DFT results

At the r2SCAN+rVV10 level, Ge2TeSe6 (#12) shows a volume of the conventional unit cell of 441.5 Å³ and a number of formula units Z of 2.
According to r2SCAN meta-GGA, CoNiRhZn (#216) has a volume of the conventional unit cell of 197.4 Å³, a number of atoms in the cell of 16 and a volume per atom of 12.34 Å³.
At the PBE+D3(BJ) level, TeSe11 (C2) shows a volume of the conventional unit cell (24 atoms) of 599.4 Å³ and a volume per atom of 24.98 Å³.
At the MACE-MPA-0 (machine-learned potential) level, TaZr2NbO8 (#115) shows a volume of the conventional unit cell of 134.8 Å³, a number of formula units Z of 1 and a volume per atom of 11.23 Å³.
At the r2SCAN meta-GGA level, NbBe4B (P-6m2) shows a volume of the conventional unit cell of 53.28 Å³ and a number of atoms in the cell of 6.
According to r2SCAN meta-GGA, La3RhAl3Ge2 (#189) has a volume of the conventional unit cell (Z = 1) of 203.1 Å³.
According to PET-MAD-S 1.6 (machine-learned potential), delafossite CuInO2 (R-3m) has a volume of the conventional unit cell (hexagonal axes) of 163.8 Å³ and a number of formula units Z of 3.
According to revPBE, TaW2 (#139) has a volume of the conventional unit cell (6 atoms) of 101.3 Å³ and a volume per atom of 16.88 Å³.